In1 Sc1 Zr1 (#107); r²SCAN (remark: without LO-TO splitting); top optical phonon: 227 cm⁻¹